Simulation summary

crystal  space group  theory  result  measured
FrMnAtO6  P312  r2SCAN+U  ab-plane effective electron mass 0.95 m_0; me*[001] 2.0 m_0  -
AlSb  P4₂/mnm, #136  r2SCAN+rVV10  ab-plane effective electron mass 0.21 m_0; me*[001] 0.36 m_0  AlSb (F-43m): electron mass = 0.39 m_e (300 K); AlSb (zincblende, F-43m): electron mass = 0.39 m_e (X minimum)
AcAgS2  P-421m  r2SCAN+rVV10  ab-plane effective electron mass 0.34 m_0; me*[001] 0.30 m_0  -
Rb₃La₂YS₆  C2/m, #12  r2SCAN+rVV10  electron effective mass along b 0.62 m_0; electron effective mass at 5° from the normal to the bc plane 0.63 m_0; electron effective mass at 5° from the c axis 0.70 m_0  -
In2UCl4F2  C2/m  r2SCAN+rVV10  electron effective mass at 19° from the a axis 20 m_0; electron effective mass along b 29 m_0; electron effective mass at 19° from the normal to the ab plane 48 m_0  -
bismoclite (BiOCl)  -  r2SCAN+rVV10  ab-plane effective electron mass 0.31 m_0; me*[001] 0.58 m_0  -
CaGdO(BO₃)  Pnma, #62  r²SCAN  electron effective mass along b 0.46 m_0; me*[001] 0.77 m_0; electron effective mass along [100] 0.93 m_0  -
Na₅SbS₄Cl₂  Amm2, #38  r2SCAN+rVV10  electron effective mass along [100] 0.70 m_0; electron effective mass along b 1.9 m_0; me*[001] 3.4 m_0  -
SbAsO₄  P2₁/m, #11  r2SCAN+rVV10  electron effective mass along b 0.58 m_0; electron effective mass at 18° from the c axis 1.1 m_0; electron effective mass at 18° from the normal to the bc plane 1.9 m_0  -
LaCuSe2  P3m1  r2SCAN+rVV10  ab-plane effective electron mass 0.77 m_0; me*[001] 4.6 m_0  -
Pb₂GdSbO₆  C2/m, #12  r²SCAN  electron effective mass m* parallel to the reciprocal axis a* 0.26 m_0; electron effective mass along b 0.43 m_0; me*[001] 0.69 m_0  -
NiHfSnS3  Cmcm  r2SCAN+rVV10  electron effective mass along [100] 0.25 m_0; me*[001] 0.82 m_0; electron effective mass along b 16 m_0  -
RaEu2NiO5  Immm  r2SCAN+U  electron effective mass along b 13 m_0; electron effective mass along [100] 14 m_0; me*[001] 15 m_0  -
GaGeV8S16  P-4m2  r²SCAN  ab-plane effective electron mass 3.0 m_0; me*[001] 28 m_0  -
ordered Rb₂Te₀.₅Se₀.₅  P4/mmm, #123  r2SCAN+rVV10  ab-plane effective electron mass 0.34 m_0; me*[001] 0.32 m_0  -
K₄Np₃PuS₈  R-3m, #166  r2SCAN+rVV10  ab-plane effective electron mass 4.0 m_0  -